Computed values

TaSi in P6̄m2
functional: r²SCAN
magnetic moment: 0.00 μB/formula unit

LaTeCl in P4/nmm
functional: r²SCAN+rVV10
magnetic moment: 0.00 μB/formula unit

WMoC2 in P-6m2
functional: r²SCAN
magnetic moment: 0.00 μB/formula unit

HgTe in F-43m
functional: r²SCAN+rVV10
magnetic moment: 0.00 μB/formula unit

YAgO₂ in R3̄m
functional: HSE06
magnetic moment: 0.00 μB/formula unit

YSe₃ in Cmcm
functional: r²SCAN+D4
magnetic moment: 0.00 μB/formula unit

Li₂HfO₃ in Cmmm
functional: HSE06
magnetic moment: 0.00 μB/formula unit

MoNi₂Cu in C2/m
functional: r²SCAN
magnetic moment: 0.00 μB/formula unit

Li₆MgPb₂ in P3m1
functional: r²SCAN
magnetic moment: 0.00 μB/formula unit

VMoPd in P4/nmm
functional: r²SCAN
magnetic moment: 0.25 μB/formula unit

half-Heusler YPdBi
functional: r²SCAN
magnetic moment: 0.00 μB/formula unit

SrMn2F6 in C2/m
functional: HSEsol
remark: not the ground state
magnetic moment: 10.00 μB/formula unit